| Crystal | Space group | System | Method | Remark | Result | lab value |
|---|---|---|---|---|---|---|
| Sn2As3P | Imm2 | temperature: 300 | r2SCAN+rVV10 | - | LTC in the direction of easiest heat flow at 300 K from the phonon Boltzmann equation at the r2SCAN level 8.71 W/mK; isotope-pure κph at T = 300 K, averaged over directions (BTE, r2SCAN) 6.57 W/mK; four-phonon (4ph) share of scattering among the phonons responsible for heat transport at 300 K from the Peierls–Boltzmann equation in r2SCAN 11.0 %; Λ50 at 300 K (phonon BTE, r2SCAN) 169.9 nm; r2SCAN-BTE κl ∥ a at 300 K 8.71 W/mK; r2SCAN lattice thermal conductivity κL in the b direction at 300 K from the phonon Boltzmann equation 8.25 W/mK | - |
| Rb2TeS4 | C2/m | - | r2SCAN | - | LTC in the direction of easiest heat flow at 300 K from the phonon Boltzmann equation at the r2SCAN level 1.56 W/mK | - |
| B | Pnnm | - | r2SCAN | - | LTC in the direction of easiest heat flow at 300 K from the phonon Boltzmann equation at the r2SCAN level 61.87 W/mK | - |
| LiMoO2 | P-1 | - | r2SCAN | - | LTC in the direction of easiest heat flow at 300 K from the phonon Boltzmann equation at the r2SCAN level 16.98 W/mK | - |
| ZrSnO4 | Pca21 | - | r2SCAN | - | LTC in the direction of easiest heat flow at 300 K from the phonon Boltzmann equation at the r2SCAN level 10.25 W/mK | - |
| chalcopyrite BeSiN2 | - | temperature: 300 | r2SCAN | - | LTC in the direction of easiest heat flow at 300 K from the phonon Boltzmann equation at the r2SCAN level 204.44 W/mK; isotope-pure κph at T = 300 K, averaged over directions (BTE, r2SCAN) 187.06 W/mK; four-phonon (4ph) share of scattering among the phonons responsible for heat transport at 300 K from the Peierls–Boltzmann equation in r2SCAN 2.2 %; Λ50 at 300 K (phonon BTE, r2SCAN) 178.7 nm; r2SCAN-BTE κl ∥ a at 300 K 166.30 W/mK; r2SCAN lattice thermal conductivity κL in the b direction at 300 K from the phonon Boltzmann equation 166.30 W/mK | - |
| Mg4ZnSe5 | I-4 | temperature: 300 | r2SCAN+rVV10 | - | LTC in the direction of easiest heat flow at 300 K from the phonon Boltzmann equation at the r2SCAN level 14.74 W/mK; isotope-pure κph at T = 300 K, averaged over directions (BTE, r2SCAN) 15.10 W/mK; four-phonon (4ph) share of scattering among the phonons responsible for heat transport at 300 K from the Peierls–Boltzmann equation in r2SCAN 14.0 %; Λ50 at 300 K (phonon BTE, r2SCAN) 157.8 nm; r2SCAN-BTE κl ∥ a at 300 K 14.74 W/mK; r2SCAN lattice thermal conductivity κL in the b direction at 300 K from the phonon Boltzmann equation 14.74 W/mK | - |
| chalcopyrite CdGeAs2 | I-42d | temperature: 300 | r2SCAN+rVV10 | - | LTC in the direction of easiest heat flow at 300 K from the phonon Boltzmann equation at the r2SCAN level 7.06 W/mK; isotope-pure κph at T = 300 K, averaged over directions (BTE, r2SCAN) 7.13 W/mK; four-phonon (4ph) share of scattering among the phonons responsible for heat transport at 300 K from the Peierls–Boltzmann equation in r2SCAN 15.0 %; Λ50 at 300 K (phonon BTE, r2SCAN) 229.1 nm; r2SCAN-BTE κl ∥ a at 300 K 7.06 W/mK; r2SCAN lattice thermal conductivity κL in the b direction at 300 K from the phonon Boltzmann equation 7.06 W/mK | thermal conductivity = 4.18 W/(m K) (single crystal, in the basal plane) |
| CuCdMnPtO6 | Pmmm | temperature: 300 | r2SCAN+rVV10 | without scattering by electrons or spins | LTC in the direction of easiest heat flow at 300 K from the phonon Boltzmann equation at the r2SCAN level 21.76 W/mK; isotope-pure κph at T = 300 K, averaged over directions (BTE, r2SCAN) 15.23 W/mK; r2SCAN-BTE κl ∥ a at 300 K 12.95 W/mK; r2SCAN lattice thermal conductivity κL in the b direction at 300 K from the phonon Boltzmann equation 21.76 W/mK; κph ∥ c (300 K, BTE, r2SCAN) 10.19 W/mK | - |
| LiAlSe2 | P-4m2 | temperature: 300, grain: 20 | r2SCAN+rVV10 | - | LTC in the direction of easiest heat flow at 300 K from the phonon Boltzmann equation at the r2SCAN level 27.97 W/mK; isotope-pure κph at T = 300 K, averaged over directions (BTE, r2SCAN) 24.62 W/mK; four-phonon (4ph) share of scattering among the phonons responsible for heat transport at 300 K from the Peierls–Boltzmann equation in r2SCAN 16.0 %; Λ50 at 300 K (phonon BTE, r2SCAN) 68.1 nm; r2SCAN-BTE κl ∥ a at 300 K 27.97 W/mK; r2SCAN lattice thermal conductivity κL in the b direction at 300 K from the phonon Boltzmann equation 27.97 W/mK | - |
| Mg2Ta2V2O9 | P-3c1 | temperature: 300 | r2SCAN | without scattering by spins | LTC in the direction of easiest heat flow at 300 K from the phonon Boltzmann equation at the r2SCAN level 9.13 W/mK; isotope-pure κph at T = 300 K, averaged over directions (BTE, r2SCAN) 9.10 W/mK; r2SCAN-BTE κl ∥ a at 300 K 9.13 W/mK; r2SCAN lattice thermal conductivity κL in the b direction at 300 K from the phonon Boltzmann equation 9.13 W/mK; κph ∥ c (300 K, BTE, r2SCAN) 8.91 W/mK | - |
| CaAlSiO4F | C2/c | - | r2SCAN | - | LTC in the direction of easiest heat flow at 300 K from the phonon Boltzmann equation at the r2SCAN level 9.38 W/mK | - |
| TbOCl | P4/nmm | - | r2SCAN | - | LTC in the direction of easiest heat flow at 300 K from the phonon Boltzmann equation at the r2SCAN level 7.63 W/mK | - |
| Mg2Pt3O8 | R3m | - | r2SCAN | - | LTC in the direction of easiest heat flow at 300 K from the phonon Boltzmann equation at the r2SCAN level 39.11 W/mK | - |
| In2O3 | Pbcn | - | r2SCAN | - | LTC in the direction of easiest heat flow at 300 K from the phonon Boltzmann equation at the r2SCAN level 11.97 W/mK | - |
| Al2SbP | I-42d | - | r2SCAN+rVV10 | - | LTC in the direction of easiest heat flow at 300 K from the phonon Boltzmann equation at the r2SCAN level 32.55 W/mK | - |
| CdZnSb2 | P21/c | - | r2SCAN | - | LTC in the direction of easiest heat flow at 300 K from the phonon Boltzmann equation at the r2SCAN level 1.30 W/mK; isotope-pure κph at T = 300 K, averaged over directions (BTE, r2SCAN) 1.19 W/mK; four-phonon (4ph) share of scattering among the phonons responsible for heat transport at 300 K from the Peierls–Boltzmann equation in r2SCAN 14.0 %; Λ50 at 300 K (phonon BTE, r2SCAN) 72.4 nm; r2SCAN-BTE κl ∥ a at 300 K 1.23 W/mK; r2SCAN lattice thermal conductivity κL in the b direction at 300 K from the phonon Boltzmann equation 1.30 W/mK | - |
| rhombohedral GaF3 | - | - | r2SCAN | - | LTC in the direction of easiest heat flow at 300 K from the phonon Boltzmann equation at the r2SCAN level 15.35 W/mK | - |
| BiGa2S4 | P4/nnc | - | r2SCAN+rVV10 | - | LTC in the direction of easiest heat flow at 300 K from the phonon Boltzmann equation at the r2SCAN level 7.53 W/mK | - |
| Pt6SbS11 | P2/m | temperature: 300 | r2SCAN | - | LTC in the direction of easiest heat flow at 300 K from the phonon Boltzmann equation at the r2SCAN level 64.58 W/mK; isotope-pure κph at T = 300 K, averaged over directions (BTE, r2SCAN) 31.07 W/mK; four-phonon (4ph) share of scattering among the phonons responsible for heat transport at 300 K from the Peierls–Boltzmann equation in r2SCAN 6.0 %; Λ50 at 300 K (phonon BTE, r2SCAN) 134.9 nm; r2SCAN-BTE κl ∥ a at 300 K 24.16 W/mK; r2SCAN lattice thermal conductivity κL in the b direction at 300 K from the phonon Boltzmann equation 64.58 W/mK | - |